Computed values

At the r²SCAN level, Sr2Au4SnGe3 in P-4m2 shows an electrons per atom (filled shells, Au 5d) of 9.6, a band centre from the Fermi level (filled shells, Au 5d) of -5.04 eV, an electrons per atom (filled shells, Sn 5s) of 1.6, a band centre from the Fermi level (filled shells, Sn 5s) of -7.34 eV, an electrons per atom (filled shells, Sn 5p) of 2.9 and a band centre from the Fermi level (filled shells, Sn 5p) of -3.28 eV.

At the r²SCAN level, tetragonal Co2CaB2N in I4/mmm shows an electrons per atom (filled shells, Co 3d) of 7.8, a band centre from the Fermi level (filled shells, Co 3d) of -2.10 eV, an electrons per atom (filled shells, B 2p) of 2.4, a band centre from the Fermi level (filled shells, B 2p) of -4.46 eV, an electrons per atom (filled shells, N 2p) of 4.3 and a band centre from the Fermi level (filled shells, N 2p) of -5.80 eV.

According to r²SCAN, tetragonal ordered MnGa0.5Al0.5 in P4/mmm has an electrons per atom (filled shells, Al 3p) of 2.4 and a band centre from the Fermi level (filled shells, Al 3p) of -3.85 eV.

At the r²SCAN level, HfZr2FeRh2Al3 in Amm2 shows an electrons per atom (filled shells, Rh 4d) of 8.3, a band centre from the Fermi level (filled shells, Rh 4d) of -3.09 eV, an electrons per atom (filled shells, Al 3p) of 2.3 and a band centre from the Fermi level (filled shells, Al 3p) of -2.93 eV.